r2SCAN+U gives orthorhombic Mn2Sr2O5 (space group Cmmm) an average Bader charge of Sr of 1.60 e, an average Bader charge of Mn of 1.72 e and an average Bader charge of O of -1.33 e.
DFT (r2SCAN) gives tetragonal CuPtLa2As2O2 (space group P-4m2) an orbital-resolved DOS at E_F for La 5d (eV⁻¹ per La atom) of 0.13, an orbital-resolved DOS at E_F for La 4f (eV⁻¹ per La atom) of 0.054, an orbital-resolved DOS at E_F for Pt 5d (eV⁻¹ per Pt atom) of 0.51, an orbital-resolved DOS at E_F for Cu 3d (eV⁻¹ per Cu atom) of 0.24, an orbital-resolved DOS at E_F for As 4s (eV⁻¹ per As atom) of 0.016 and an orbital-resolved DOS at E_F for As 4p (eV⁻¹ per As atom) of 0.63.
DFT (r2SCAN) gives trigonal VCdSbO6 (space group P-31c) a closest V–O contact distance of 1.88 angstrom, a closest Sb–O contact distance of 1.98 angstrom and a closest Cd–O contact distance of 2.33 angstrom.
DFT (r2SCAN) predicts that monoclinic U2Rb2O7 (space group P21/c) has a hole eff. mass (2° from bc-plane normal) of 2.7 m₀, a m_h* (2° from c) of 4.0 m₀ and a hole eff. mass (b direction) of 4.8 m₀.